Computed values

1. tetragonal Pt₂Si(101) on a monoclinic AlNbO₄(20-1) substrate, lattice match 3: r2SCAN+rVV10 (remark: this method failed a lab check: work of separation) ideal work of separation 0.637 J m-2
2. CoNi3Rh (space group C2/c): r²SCAN net spin moment 1.0 μB per atom
3. FeRh₅Ga₄ (space group #123): r²SCAN average Bader volume of Fe 10.2 Å^3, average Bader volume of Rh 16.3 Å^3, average Bader volume of Ga 10.8 Å^3
4. Ti₅Si (space group #189), at 5 GPa: LAK (remark: doubtful: it includes the strain energy of another functional's geometry) ΔH relative to R32 53.03 meV per atom